First-principles data

Q: What does DFT (r2SCAN) give for Be4Te3O (No. 215)?
A: The lowest optical phonon at the zone centre (negative if imaginary) is 105.3 cm⁻¹.

Task: estimate the PET-OMat-S (machine-learned potential) result for Sc2HfAs3 (No. 139).
Answer: formation energy -1.25 eV per atom

Q: What does r2SCAN with HSE06 band edges give for a Mg substitutional on Sc (Mg(Sc)) in ordered Sc0.125Al0.875N (No. 8) (remark: further charges may be stable)?
A: The unpaired electrons (charge 0) is 1 and the unpaired electrons (charge -1) is 0.00.

Task: estimate the DFT (r2SCAN) result for EuAl2Si2 (No. 164).
Answer: plasma frequency 2.43 eV, rms Fermi velocity 3.86 ×10⁵ m/s, resistivity times mean free path 37.8 ×10⁻¹⁶ Ω m², lowest plasma frequency 1.58 eV, highest plasma frequency 2.76 eV and resistivity times mean free path along best axis 31.4 ×10⁻¹⁶ Ω m²

Task: estimate the r2SCAN with HSE06's shift result for amorphous Si oxynitride with 54% N (remark: a learned potential made the glass).
Answer: theoretical Tauc gap 4.85 eV and refractive index at 633 nm 1.818

Q: What does r2SCAN+rVV10 give for Cmcm YSi(001) on Aem2 Bi2TeO5(100) (remark: this method failed a lab check: work of separation)?
A: The work of separation is 1.26 J/m².

Task: estimate the HSE06 with spin–orbit coupling result for n-type conduction in Sr4BiSbO (No. 107).
Answer: Seebeck coefficient at 600 K (doping 1e+18 per cm³) -437 μV/K, Seebeck coefficient at 600 K (doping 1e+19 per cm³) -246 μV/K and Seebeck coefficient at 600 K (doping 1e+20 per cm³) -105 μV/K

Q: What does DFT (r2SCAN) give for BaAgAuGa2 (No. 44)?
A: The field gradient Vzz (Ba) is -3.98 ×10²¹ V/m², the field gradient's asymmetry (Ba) is 0.07, the quadrupole coupling size (Ba) is 22.7 MHz, the highest NQR line (Ba) is 11.4 MHz and the field gradient Vzz (Ag) is 8.37 ×10²¹ V/m².

Q: What does PBE0 give for BaSr4O5 (C2/m)?
A: The net magnetic moment is 0.00 μB per atom.

Q: What does vdW-DF3-opt2 give for a Ta substitutional on Y (Ta(Y)) in YB6 (No. 221) (1 out of 4) (remark: doubtful: it includes the strain energy of another functional's geometry)?
A: The substitution energy is 4.47 eV.

Q: What does DFT-PBEsol give for Mg5ZnO6 (R32) (-0.5% biaxial strain in the (0001) plane)?
A: The volume is 11.0 Å³ per atom.

Task: estimate the r2SCAN, against HSE06's band edges result for a Cu interstitial (Cu(i)) in BeGeN2 (No. 33).
Answer: defect's donor level, below the conduction-band bottom 1.47 eV, defect's acceptor level, above the valence-band top 3.55 eV and defect's deepest level, from the nearer band edge 1.47 eV

Q: What does optB88-vdW give for a neutral missing Sn atom (V(Sn)) (site 1 of 3) in Sn3GeSSe7 (No. 156) (48 atoms/cell)?
A: The theoretical gap between filled and empty levels is 0.022 eV.

Task: estimate the r2SCAN+rVV10 result for La3RhSb (Pnma).
Answer: theoretical band gap 0.00 eV

Q: What does DFT (r2SCAN) give for NiCu6In (No. 187) (lattice parameters set to AuCu6In values)?
A: The density of states within about 0.2 eV of the Fermi level is 0.429 states/eV per atom.

Task: estimate the DFT (r2SCAN) result for the (110) facet of CaLaZn (No. 107) (7.6 Å thick).
Answer: surface energy 0.71 J/m²

Q: What does hybrid DFT (HSE06) give for Sc2O (P63mc)?
A: The theoretical band gap is 0.00 eV.

Q: What does DFT (r2SCAN) give for Ta2V3Rh (No. 194)?
A: The mean interband ε2 from 800 to 2500 nm is 49.

Task: estimate the r2SCAN+U+rVV10 shifted to the HSE06 gap result for TlGe2VBr8 (P-3).
Answer: theoretical onset above band gap 0.02 eV, onset of direct absorption at 10 per μm 4.12 eV, direct absorption at 589 nm 0.00 per μm and efficiency of an ideal solar cell 0.5 μm thick by direct absorption 16.1 %

Task: estimate the r2SCAN+rVV10 result for Ag2BiCl6 (No. 136).
Answer: states at the Fermi level per eV per atom of its element (Ag 4d) 0.84, states at the Fermi level per eV per atom of its element (Bi 6s) 0.064, states at the Fermi level per eV per atom of its element (Bi 6p) 0.038 and states at the Fermi level per eV per atom of its element (Cl 3p) 0.39

Task: estimate the r2SCAN+U, Reuss's bound at 300 K result for MgMnF6 (No. 148).
Answer: Reuss bulk modulus at 300 K by r2SCAN+U 24.0 GPa

Q: What does hybrid DFT (HSE06) give for Al on Cu's site in CuHg2AlTe4 (Pmn21) (remark: further charges may be stable)?
A: The transition level above valence band (+2/+1) is 0.99 eV, the transition level below conduction band (+2/+1) is 0.02 eV, the transition level above valence band (+1/0) is 1.01 eV and the transition level below conduction band (+1/0) is 0.00 eV.

Q: What does DFT (r2SCAN) give for NaCd2F5 (No. 63)?
A: The r2SCAN gap without the coupling is 4.07 eV.

Task: estimate the r2SCAN+rVV10 result for Ra2Be4AsP3 (No. 38).
Answer: volume 19.1 Å³ per atom

Q: What does DFT (r2SCAN) give for NbNi8 (No. 139) (remark: metallic, and in good metals electrons carry most of the heat)?
A: The bulk over shear modulus is 2.43, the longitudinal sound speed is 6.10 km/s, the transverse sound speed is 3.14 km/s, the mean sound speed is 3.52 km/s, the Debye temperature is 469 K and the minimum lattice thermal conductivity is 1.4 W/(m K).

Task: estimate the r2SCAN with spin–orbit coupling result for CaNi5 (No. 74).
Answer: orbital moments (spins along a, Ca) -0.002 μB and orbital moments (spins along c, Ca) -0.001 μB

Q: What does optB88-vdW give for the (010) surface of Sr2AlGeAs (P21/m) (12.8 Å film)?
A: The surface electron affinity is 3.19 eV.

Q: What does r2SCAN with HSE06 band edges give for a Re/amorphous SiO2 gate stack (remark: a learned potential made the glass; doubtful)?
A: The hole barrier is 5.013 eV.

Q: What does hybrid DFT (HSE06) give for a Li antisite on the Nb site (Li(Nb)) in Li8TaNb7O24 (No. 146) (3a (0, 0, 0.28)) (remark: further charges may be stable)?
A: The transition level above valence band (+4/+3) is 0.18 eV, the transition level below conduction band (+4/+3) is 4.95 eV, the transition level above valence band (+3/+2) is 0.52 eV, the transition level below conduction band (+3/+2) is 4.60 eV, the transition level above valence band (+2/+1) is 0.87 eV and the transition level below conduction band (+2/+1) is 4.26 eV.

Task: estimate the r2SCAN+rVV10 result for NaAg3Cl4 (No. 121).
Answer: quadrupole coupling size (Cl) 13.8 MHz and highest NQR line (Cl) 7.44 MHz

Q: What does hybrid DFT (HSE06) give for S on C's site next to Si on C's site in 4H-SiC (P63mc)?
A: The binding energy (positive if they attract) (Fermi level at the valence band's top) is -0.31 eV, the binding energy (positive if they attract) (Fermi level at mid-gap) is -0.01 eV, the binding energy (positive if they attract) (Fermi level at the conduction band's bottom) is -0.02 eV and the binding energy (positive if they attract) (between neutral defects) is -0.02 eV.

Task: estimate the DFT (r2SCAN) result for SrRhPdSn2 (No. 129).
Answer: colour CIELAB (L*) 81, colour CIELAB (a*) -2, colour CIELAB (b*) 19 and colour CIELAB (C*) 19